DFT results

DFT-PBEsol gives Hf2CuIr (Fm-3m) a Poisson's ratio (Hill average) of 0.377, a longitudinal speed of sound in a polycrystal of 4.056 km/s, a transverse speed of sound in a polycrystal of 1.800 km/s and an elastic Debye temperature of 236.3 K.
DFT-PBEsol predicts that Mo2PtRh (Pmm2) has a Poisson's ratio (Hill average) of 0.265, a longitudinal speed of sound in a polycrystal of 6.140 km/s, a transverse speed of sound in a polycrystal of 3.471 km/s and an elastic Debye temperature of 470.8 K.
DFT-r2SCAN predicts that Li2MgSn (F-43m) has a Poisson's ratio (Hill average) of 0.191, a longitudinal speed of sound in a polycrystal of 4.862 km/s, a transverse speed of sound in a polycrystal of 3.005 km/s and an elastic Debye temperature of 366.8 K.